{"formula": "Ir4Al5", "sg": "I4/mmm, tetragonal", "xc": "r²SCAN", "remark": "the magnetic order is undecided", "net magnetic moment [μB per formula unit]": 1.07}
{"formula": "hexagonal bismuth(III) phosphate", "sg": "P3_121, trigonal", "xc": "r²SCAN", "magnetic moment [μB/formula unit]": 0.00}